Simulation summary

According to DFT (r2SCAN), NaRa2IrO6 (sodium radium iridium oxide) in Fm-3m has a volume of the conventional unit cell of 594.0 Å³, a number of atoms in the cell of 40 and a volume per atom of 14.85 Å³.